DFT results

Formula  Space group  Functional  Calculated bandgap E_g for a single spin orientation [eV]
SnCrEu2O6  #225  HSE06  5.91
SrYB2O6  #15  HSE06  7.08
NaEu2Se3  Immm  HSE06  3.03
TcFeSr2O6  #87  HSE06  2.76
Ag6MnCl12  R-3  HSE06  4.54
FeMn7Ca4Sr4O24  #8  HSE06  2.17
CaBiMn2O6  Pmn21  HSE06  3.43
AgCu3Ni4O12  Im-3  HSE06  2.11